r²SCAN+rVV10 with HSE06 band edges predicts that I4/mmm XeF2(101) on R3m BaTiO3(11-20) has a valence offset (film less substrate) of -0.36 eV and a conduction offset (film less substrate) of -0.14 eV.
r²SCAN+rVV10 with HSE06 band edges predicts that cubic Ag3PO4(100) on a sodalite-type Ca4Al6O13(100) substrate has a valence offset (film less substrate) of 1.15 eV and a conduction offset (film less substrate) of -2.67 eV.
r²SCAN+rVV10 with HSE06 band edges gives R-3m RbErO2(10-14) on F-43m LiAlSi(110) (remark: 4f levels left out) a valence offset (film less substrate) of -3.08 eV and a conduction offset (film less substrate) of 1.55 eV.
r²SCAN+rVV10 with HSE06 band edges gives R-3m MgB9N(0001) on P63/mmc WSe2(0001) a valence offset (film less substrate) of -0.404 eV and a conduction offset (film less substrate) of 0.534 eV.
r²SCAN+rVV10 with HSE06 band edges predicts that hexagonal InN(10-10) on a cubic AgCl(100) substrate has a valence offset (film less substrate) of 0.518 eV and a conduction offset (film less substrate) of -1.16 eV.
r²SCAN+rVV10 with HSE06 band edges predicts that rhombohedral Al2O3(01-12) on an orthorhombic AlGaN2(010) [wurtzite (10-10)] substrate has a valence offset (film less substrate) of -1.56 eV and a conduction offset (film less substrate) of 2.25 eV.
r²SCAN+rVV10 with HSE06 band edges predicts that rhombohedral B6P(10-11) on an orthorhombic BiInO3(010) substrate has a valence offset (film less substrate) of 1.47 eV and a conduction offset (film less substrate) of 0.832 eV.
r²SCAN+rVV10 with HSE06 band edges gives Fm-3m K2Te(111) on Pm-3m KMnF3(111), fit 2 a valence offset (film less substrate) of 2.10 eV and a conduction offset (film less substrate) of -0.191 eV.